Calculated properties

CuInSbS<sub>4</sub> [Imma, orthorhombic]
functional: PET-OMat-S (machine-learned potential)
cell volume V (Z = 4): 609.2 Å³

hexagonal close-packed Ru
functional: PBE
unit-cell volume (2 atoms): 27.48 Å³

BaSrCaMgSi<sub>2</sub>O<sub>8</sub> [P3m1, trigonal]
functional: r2SCAN
cell volume V: 178.2 Å³
number of formula units Z: 1

ScGe2SbTe5 [P3m1]
functional: rev-vdW-DF2
unit cell volume: 262.1 Å³
number of formula units Z: 1

TaNbMoWAs<sub>8</sub> [Cm, monoclinic]
functional: PET-OMAD-S (machine-learned potential)
volume of the conventional unit cell: 412.4 Å³
number of formula units Z: 2
volume per atom: 17.18 Å³

fluorite-type PtIn<sub>2</sub>
functional: PET-OMAD-S (machine-learned potential)
unit cell volume: 259.0 Å³
number of atoms in the cell: 12

ordered Sn<sub>0.5</sub>Si<sub>0.5</sub>O<sub>2</sub> [C222<sub>1</sub>, orthorhombic]
functional: r2SCAN+D3(BJ)
conventional cell volume: 362.7 Å³
number of atoms in the cell: 24
volume per atom: 15.11 Å³

TaTiMo3 [I4mm]
functional: r2SCAN
conventional cell volume (10 atoms): 160.7 Å³

L12 TaRh<sub>3</sub> [Pm-3m, cubic]
functional: r2SCAN-L
volume of the unit cell: 58.80 Å³
number of formula units Z: 1
volume per atom: 14.70 Å³

TaMoRu3Co3 [Pm]
functional: r2SCAN
unit-cell volume: 103.3 Å³
number of atoms in the cell: 8
volume per atom: 12.91 Å³

HfSi2 [Fddd]
functional: PET-MAD-S 1.6 (machine-learned potential)
unit cell volume: 383.8 Å³
number of formula units Z: 8

KRu<sub>2</sub>As<sub>2</sub> [I4/mmm, tetragonal]
functional: r2SCAN
unit cell volume: 215.7 Å³
number of formula units Z: 2

LiCd<sub>2</sub>AlSe<sub>4</sub> [I-42m, tetragonal]
functional: r2SCAN
unit cell volume: 415.4 Å³
number of atoms in the cell: 16
volume per atom: 25.96 Å³

TiAl<sub>2</sub> [P6<sub>3</sub>/mmc, hexagonal]
functional: revTPSS
volume of the conventional unit cell: 188.5 Å³
number of atoms in the cell: 12

CrVF<sub>8</sub> [P-1, triclinic]
functional: r2SCAN+U
volume of the unit cell (40 atoms): 535.6 Å³
volume per atom: 13.39 Å³

Hf<sub>2</sub>ZrSnO<sub>8</sub> [Pmm2, orthorhombic]
functional: PBE
unit-cell volume: 138.3 Å³
number of formula units Z: 1

AlVBPO<sub>8</sub> [P1, triclinic]
functional: r2SCAN
volume of the conventional unit cell (Z = 1): 173.8 Å³

CaLa<sub>2</sub>Cu [P4/mmm, tetragonal]
functional: r2SCAN
unit cell volume (4 atoms): 132.5 Å³
volume per atom: 33.11 Å³

Fe7Ni2 [C2/m]
functional: r2SCAN
cell volume V: 208.8 Å³
number of atoms in the cell: 18

AcSbP [P4/nmm, tetragonal]
functional: r2SCAN
volume of the unit cell: 176.2 Å³
number of formula units Z: 2

perovskite YGaO<sub>3</sub>
functional: r2SCAN+D3(BJ)
cell volume: 217.6 Å³
number of atoms in the cell: 20
volume per atom: 10.88 Å³

MnPtAl [P6<sub>3</sub>/mmc, hexagonal]
functional: PBE
unit-cell volume (6 atoms): 88.50 Å³

YRh<sub>3</sub>Zn<sub>2</sub> [P6/mmm, hexagonal]
functional: r2SCAN
unit cell volume (6 atoms): 99.30 Å³

PtS<sub>2</sub>Br<sub>6</sub> [P-1, triclinic]
functional: r2SCAN+rVV10
unit cell volume (9 atoms): 255.0 Å³
volume per atom: 28.33 Å³

ScSbSeTe2 [P21/m]
functional: PBE+D3(BJ)
conventional cell volume (10 atoms): 287.6 Å³

Na2ClF [P4/mmm]
functional: PBE
conventional cell volume: 74.86 Å³
number of atoms in the cell: 4

rock salt InN
functional: GFN1-xTB (tight binding)
volume of the conventional unit cell (Z = 4): 114.8 Å³

HfTi<sub>2</sub>Mo [Immm, orthorhombic]
functional: HSE06
unit cell volume: 143.7 Å³
number of formula units Z: 2
volume per atom: 17.97 Å³

MnFe<sub>2</sub>PdB<sub>2</sub> [Cmm2, orthorhombic]
functional: PET-OMat-S (machine-learned potential)
volume of the unit cell: 237.2 Å³
number of formula units Z: 4

Zn<sub>3</sub>Al [Pm-3m, cubic]
functional: r2SCAN
cell volume: 59.48 Å³
number of formula units Z: 1

ZrSnSi<sub>2</sub>Se<sub>6</sub> [P312, trigonal]
functional: r2SCAN+rVV10
volume of the unit cell: 262.7 Å³
number of atoms in the cell: 10

Sr<sub>3</sub>CaO<sub>4</sub> [Cmmm, orthorhombic]
functional: r2SCAN
unit cell volume: 261.3 Å³
number of formula units Z: 2
volume per atom: 16.33 Å³